| Crystal | Symmetry | Functional | Result |
|---|---|---|---|
| Zn6As5 | R-3c | r2SCAN | unscreened free-electron (Drude) plasma energy 2.73 eV; minimum Drude plasma frequency over polarization directions 2.28 eV; lowest bulk plasmon energy 15.74 eV; solar absorptance of an opaque sample 60 %; T_lum (film thickness 10 nm) 32 %; spectral width of the hyperbolic regime 0.00 eV |
| PdSe2 | Cmce | r2SCAN+rVV10 | unscreened free-electron (Drude) plasma energy 2.73 eV; minimum Drude plasma frequency over polarization directions 2.02 eV; lowest bulk plasmon energy 5.44 eV; plasmonic figure of merit −ε′/ε″ at 633 nm 0.10; solar absorptance of an opaque sample 41 %; T_lum (film thickness 10 nm) 19 % |